First-principles data

We ran an estimate of Ce³⁺'s light (r2SCAN+U ΔSCF and a learned potential's force constants, scaled to measurement) on Sr2BN2I in P21/m and found that its estimated Ce³⁺ 5d→4f emission energy is 2.20 eV.
We ran r2SCAN+U+rVV10 on MgCo5MnO12 in P1 and found that its mn* at 20° to the bc-plane normal is 3.7 m_e and its conduction-band effective mass at 20° to the b direction is 3.9 m_e.
When MgHfAl in P3 is calculated with r²SCAN (remark: the magnetic order is undecided), the total magnetic moment per atom is 0.01 μ_B/atom.
We ran r²SCAN on Co7Ge in C2/m and found that its calculated energy gap is 0.00 eV.